First-principles data

trigonal GeSc4Te7 (P-3m1) | rev-vdW-DF2 | volume of the unit cell (Z = 1) 350.1 Å³
cubic TiTa2 (Fd-3m) | PBEsol | cell volume 442.8 Å³ | number of formula units Z 8
monoclinic SrLaCoMnO6 (Cm) | r²SCAN+U | conventional cell volume (20 atoms) 229.2 Å³ | volume per atom 11.46 Å³
Cr2AlC MAX phase (P63/mmc) | r²SCAN+D3 | volume of the conventional unit cell 88.72 Å³ | number of atoms in the cell 8
zinc-blende BeO | r2SCAN | volume of the unit cell 54.96 Å³ | number of formula units Z 4 | volume per atom 6.870 Å³
tetragonal Hf4RhZn (P4/mmm) | r2SCAN | unit cell volume (6 atoms) 114.4 Å³
vacancy-ordered double perovskite Cs2SnBr6 (Fm-3m) | optB88-vdW | unit cell volume (Z = 4) 1290 Å³ | volume per atom 35.82 Å³
In (Im-3m) | LDA | unit cell volume 49.54 Å³ | number of atoms in the cell 2
orthorhombic TiCuAl4 (Cmmm) | HSE06 | cell volume V (Z = 2) 217.4 Å³
triclinic WS4 (P-1) | r²SCAN+rVV10 | unit cell volume 202.6 Å³ | number of atoms in the cell 10
tetragonal AlSb (I-4m2) | PET-MAD-S 1.6 (machine-learned potential) | unit cell volume (4 atoms) 92.87 Å³
monoclinic Rh3SnTe5 (P2/m) | r2SCAN | volume of the conventional unit cell (Z = 2) 425.0 Å³